DFT results

[hybrid DFT (HSE06)] marokite (CaMn2O4): volume of the unit cell = 306.0 Å³, number of atoms in the cell = 28, volume per atom = 10.93 Å³
[DFT (r2SCAN)] trigonal BaCaGa4O8 in No. 162: conventional cell volume = 191.5 Å³, number of formula units Z = 1
[DFT (r2SCAN)] La8Au2Ag in C2/m: unit cell volume = 697.1 Å³, number of atoms in the cell = 22, volume per atom = 31.69 Å³
[DFT (r2SCAN)] orthorhombic Ba6Au5 in No. 71: cell volume = 761.2 Å³, number of formula units Z = 2
[SOGGA] triclinic CdGa2S3Se in No. 1: unit cell volume (7 atoms) = 158.1 Å³, volume per atom = 22.58 Å³
[DFT (PBEsol)] Ba2YTaO6 in Fm-3m: volume of the conventional unit cell = 597.1 Å³, number of formula units Z = 4
[DFT (PBEsol)] Al3InP4 in P-43m: unit cell volume (8 atoms) = 172.5 Å³
[DFT (r2SCAN)] Ca2RhCu3 in R-3m: unit-cell volume (hexagonal axes) = 302.6 Å³, number of formula units Z = 3
[optB88-vdW] SrTiO3 in R3c: unit cell volume (hexagonal axes) = 363.8 Å³, number of formula units Z = 6, volume per atom = 12.13 Å³
[DFT (r2SCAN)] tetragonal HfZr3Ag2 in No. 99: unit-cell volume = 126.5 Å³, number of formula units Z = 1, volume per atom = 21.09 Å³
[DFT (r2SCAN)] monoclinic Ti5NbC3 in No. 12: cell volume V (36 atoms) = 479.9 Å³
[DFT (PBE)] face-centered cubic Zr: unit cell volume = 92.95 Å³, number of atoms in the cell = 4
[r2SCAN+D3(BJ)] monoclinic PdNb2S6 in No. 12: unit cell volume = 346.8 Å³, number of atoms in the cell = 18, volume per atom = 19.27 Å³
[DFT (r2SCAN)] BaB4O6F2 in Cc: volume of the unit cell (52 atoms) = 770.1 Å³
[DFT (r2SCAN)] orthorhombic Sc2GaP in No. 63: unit-cell volume = 311.4 Å³, number of atoms in the cell = 16
[r2SCAN+U] monoclinic LiMn3Cr2O8 in No. 8: cell volume V = 293.2 Å³, number of atoms in the cell = 28
[DFT (PBEsol)] tetragonal RuPtNi2Al4 in No. 99: unit-cell volume (Z = 1) = 102.1 Å³
[PET-OMat-S (machine-learned potential)] tetragonal ZnCd4S4Te in No. 119: volume of the conventional unit cell = 533.3 Å³, number of atoms in the cell = 20
[DFT (r2SCAN)] Ba2CeTiO6 in C2/m: unit-cell volume (20 atoms) = 297.8 Å³, volume per atom = 14.89 Å³
[DFT (r2SCAN)] rhombohedral CmTiTa3C5 in No. 160: cell volume V (hexagonal axes, 30 atoms) = 354.0 Å³, volume per atom = 11.80 Å³
[rev-vdW-DF2] trigonal HfPtS4 in No. 164: volume of the unit cell = 123.3 Å³, number of formula units Z = 1
[PET-MAD-S 1.6 (machine-learned potential)] InGaAl2P4 in Pm: unit cell volume = 173.5 Å³, number of formula units Z = 1
[B3LYP] AlB2-type VB2 in No. 191: cell volume (3 atoms) = 23.43 Å³
[MACE-MPA-0 (machine-learned potential)] monoclinic Ca2TiSnPN3 in No. 6: cell volume V = 119.6 Å³, number of formula units Z = 1